Sc₅GaSi₂ (I4/mcm)
functional: DFT (r2SCAN)
density of states at the Fermi level: 0.57 per eV per atom

La₂Pd₃Zn₄Sn (P4̄m2)
functional: DFT (r2SCAN)
density of states at the Fermi level: 0.56 per eV per atom

Ba₃CaSb₂ (Immm)
functional: r2SCAN+rVV10
density of states at the Fermi level: 0.37 per eV per atom

Cr5Rh6As (Immm)
functional: DFT (r2SCAN)
density of states at the Fermi level: 0.61 per eV per atom

Ca₂MgPt₇P₃ (I4̄m2)
functional: DFT (r2SCAN)
density of states at the Fermi level: 0.27 per eV per atom

NiPd₂Pt₆ (C2/m)
functional: DFT (r2SCAN)
density of states at the Fermi level: 1.16 per eV per atom

PaRuZn₂ (P2₁/m)
functional: DFT (r2SCAN)
density of states at the Fermi level: 0.42 per eV per atom

LiSc3Pa3S8 (R-3m)
functional: DFT (r2SCAN)
density of states at the Fermi level: 0.23 per eV per atom